First-principles data

crystal & symmetry & functional & result \\
\hline
tetragonal Au2WS4 & I-42m, tetragonal & LDA & conventional cell volume (14 atoms) 301.2 Å³; volume per atom 21.51 Å³ \\
trigonal HfZr4TaN6 & P3m1, trigonal & r2SCAN & unit cell volume (Z = 1) 140.4 Å³ \\
C24H18Cu2I2N4O3 & C2 & r²SCAN+rVV10 & unit cell volume 1106 Å³; number of atoms in the cell 106 \\
tetragonal RbAgHgS2 & I-4m2, tetragonal & PET-OMAD-S (machine-learned potential) & cell volume 242.0 Å³; number of atoms in the cell 10 \\
tetragonal ordered ZnTe0.5S0.5 & I-42d, tetragonal & r2SCAN & unit cell volume 379.0 Å³; number of atoms in the cell 16; volume per atom 23.69 Å³ \\
triclinic KAg23YNi7F48 & P-1, triclinic & r²SCAN+U & unit-cell volume (Z = 1) 1102 Å³ \\
TaMoCuPt & Pmmm & r2SCAN & unit cell volume (4 atoms) 59.87 Å³ \\
monoclinic TaSnS4 & P2/m, monoclinic & LDA & unit-cell volume 123.4 Å³; number of formula units Z 1; volume per atom 20.57 Å³ \\
Ag4GeCS6 & Cm & SevenNet-0 (machine-learned potential) & unit cell volume 579.2 Å³; number of atoms in the cell 24 \\
hexagonal Tl5Ca3Br12 & P-62m, hexagonal & r²SCAN+rVV10 & unit cell volume (Z = 1) 644.4 Å³ \\
orthorhombic Nb2Ru & Fmmm, orthorhombic & SG4 & cell volume 194.0 Å³; number of formula units Z 4; volume per atom 16.16 Å³ \\
orthorhombic ordered In0.5Ga0.5Se & Pmm2, orthorhombic & MACE-MPA-0+D3(BJ) (machine-learned potential) & volume of the conventional unit cell 440.2 Å³; number of atoms in the cell 16 \\
Ga2SbBi & I-42d & r2SCAN & unit-cell volume 486.0 Å³; number of formula units Z 4 \\
cubic V3GaC & Pm-3m, cubic & r2SCAN & unit cell volume 62.98 Å³; number of atoms in the cell 5 \\
cubic PdAlSn & F-43m, cubic & r2SCAN & volume of the conventional unit cell 233.9 Å³; number of atoms in the cell 12 \\
hexagonal ordered Ir2Si0.5Ge0.5 & P-6m2, hexagonal & PBE & volume of the unit cell (6 atoms) 86.06 Å³; volume per atom 14.34 Å³ \\
monoclinic Rh3Si5 & P2_1/c, monoclinic & r2SCAN & conventional cell volume (Z = 8) 931.2 Å³ \\
Cs2Rb6K6Si4Te3F24 & R-3m & r2SCAN & volume of the conventional unit cell (hexagonal axes) 3063 Å³; number of atoms in the cell 135 \\
rhombohedral In12Se3S & R-3m, rhombohedral & PBEsol & cell volume V (hexagonal axes) 1226 Å³; number of formula units Z 3 \\
trigonal HfSnS4 & P-3m1, trigonal & optB88-vdW & cell volume V 137.1 Å³; number of formula units Z 1; volume per atom 22.85 Å³ \\
Y3Ru2Ni & P4/mmm & HSE06 & conventional cell volume 115.9 Å³; number of formula units Z 1; volume per atom 19.32 Å³ \\
orthorhombic LaNi4Cu2Ge2 & Cmcm, orthorhombic & r2SCAN & volume of the unit cell (Z = 4) 540.0 Å³ \\
rhombohedral Li2AgAl2 & R-3m, rhombohedral & r2SCAN & unit cell volume (hexagonal axes) 227.8 Å³; number of atoms in the cell 15 \\
orthorhombic In2STe2 & Imm2, orthorhombic & WC & unit cell volume (10 atoms) 315.6 Å³; volume per atom 31.56 Å³ \\
orthorhombic VPt3 & Pmmn, orthorhombic & r2SCAN & conventional cell volume 117.2 Å³; number of formula units Z 2 \\
rhombohedral Li8USe6 & R-3, rhombohedral & r2SCAN & unit-cell volume (hexagonal axes, 45 atoms) 902.2 Å³ \\
tetragonal Pd3Pt5 & I4/mmm, tetragonal & PBE & cell volume (Z = 2) 247.3 Å³ \\
hexagonal ZrPdGe & P-62m, hexagonal & r2SCAN & unit-cell volume 154.9 Å³; number of formula units Z 3 \\
trigonal Sc2H2FBr3 & P3m1, trigonal & PET-MAD-S 1.6+D3(BJ) (machine-learned potential) & conventional cell volume 133.7 Å³; number of formula units Z 1 \\
orthorhombic Sc3Rh2Al9 & Immm, orthorhombic & r2SCAN & conventional cell volume 471.5 Å³; number of formula units Z 2 \\
triclinic Mn13Si2 & P-1, triclinic & r2SCAN & cell volume 196.8 Å³; number of atoms in the cell 15; volume per atom 13.12 Å³ \\
NbFeSb & F-43m & PBEsol+U & volume of the unit cell 202.1 Å³; number of atoms in the cell 12 \\